Simulation summary

Compound & Space group & Theory & Plasma frequency [eV] & Rms Fermi velocity [×10⁵ m/s] & Resistivity times mean free path [×10⁻¹⁶ Ω m²] & Lowest plasma frequency [eV] & Highest plasma frequency [eV] & Resistivity times mean free path along best axis [×10⁻¹⁶ Ω m²] \\
\hline
orthorhombic Ag5Al2 & #71 & DFT (r2SCAN) & 6.76 & 10.2 & 11.9 & 6.33 & 7.48 & 10.4 \\
La4FeBi2 & I4/mmm & r2SCAN+rVV10 & 2.89 & 3.81 & 24.8 & 2.53 & 3.05 & 23.5 \\